At the r2SCAN meta-GGA level, La7Ca (Fm-3m) shows an interband ε2 (3 eV) of 7.0 and an interband ε2 (5 eV) of 2.4.
According to r2SCAN meta-GGA, FeMoNb6 (I4/mmm) has a plasma frequency of 5.61 eV, a rms Fermi velocity of 5.23 ×10⁵ m/s, a resistivity times mean free path of 8.84 ×10⁻¹⁶ Ω m², a lowest plasma frequency of 4.37 eV, a highest plasma frequency of 6.14 eV and a resistivity times mean free path along best axis of 7.39 ×10⁻¹⁶ Ω m².